DFT results

MACE-MPA-0+D3(BJ) (machine-learned potential) predicts that monoclinic Bi2Sb2Se3Te3 (Cm) has a unit cell volume (20 atoms) of 602.1 Å³. SevenNet-0 (machine-learned potential) predicts that orthorhombic Nb11Ru (Immm) has a unit cell volume (Z = 2) of 429.7 Å³.